{"compound": "YAG (yttrium aluminium garnet)", "space_group": "Ia-3d, #230", "system": "Y_Al, 16a site (0, 0, 0), most favorable growth conditions for the defect", "method": "r2SCAN with HSE06 band edges", "defect formation enthalpy with the Fermi energy at midgap [eV]": 1.11}